- cubic BaNbO₃: r²SCAN phonon energy below which half of the resistivity at 77 K lies 21 meV
- Y₂BiSb (space group R3̄m): r²SCAN phonon energy below which half of the resistivity at 77 K lies 18 meV
- BaPtSn₃ (space group I4mm): PBEsol with spin–orbit coupling phonon energy below which half of the resistivity at 77 K lies 9.5 meV
- YNiGa (space group Pnma): r²SCAN phonon energy below which half of the resistivity at 77 K lies 11 meV
- HoB₂C₂ (space group P4/mbm): r²SCAN phonon energy below which half of the resistivity at 77 K lies 14 meV
- YPt₂Sn (space group P6₃/mmc): r²SCAN phonon energy below which half of the resistivity at 77 K lies 11 meV
- KAu₅ (space group P6/mmm): r²SCAN phonon energy below which half of the resistivity at 77 K lies 6.7 meV
- DyZn₁₂ (space group I4/mmm): r²SCAN phonon energy below which half of the resistivity at 77 K lies 10 meV
- keithconnite (Pd₂₀Te₇): PBEsol phonon energy below which half of the resistivity at 77 K lies 6.9 meV
- La₃NiPd₂Sn₃ (space group P6̄2m): r²SCAN phonon energy below which half of the resistivity at 77 K lies 11 meV
- V₃B₄ (space group Immm): r²SCAN phonon energy below which half of the resistivity at 77 K lies 35 meV
- η-Ti₃N₂: r²SCAN phonon energy below which half of the resistivity at 77 K lies 26 meV
- ThPd₂Si₂ (space group I4/mmm): r²SCAN phonon energy below which half of the resistivity at 77 K lies 12 meV
- NiRhP (space group P4/nmm): r²SCAN phonon energy below which half of the resistivity at 77 K lies 12 meV
- BaAuSn₃ (space group I4mm): PBEsol with spin–orbit coupling phonon energy below which half of the resistivity at 77 K lies 7.6 meV
- BaPtP (space group P2₁3): r²SCAN phonon energy below which half of the resistivity at 77 K lies 11 meV
- Y2CuAuAl6 (space group P4mm): PBEsol with spin–orbit coupling phonon energy below which half of the resistivity at 77 K lies 11 meV
- LaAgSb₂ (space group P4/nmm): r²SCAN phonon energy below which half of the resistivity at 77 K lies 8.2 meV
- AuGa₂ (space group Fm3̄m): r²SCAN phonon energy below which half of the resistivity at 77 K lies 6.8 meV
- epsilon-Ag₃Sn: r²SCAN phonon energy below which half of the resistivity at 77 K lies 8.7 meV
- Sc₃MgRu₂ (space group P4/mmm): r²SCAN phonon energy below which half of the resistivity at 77 K lies 16 meV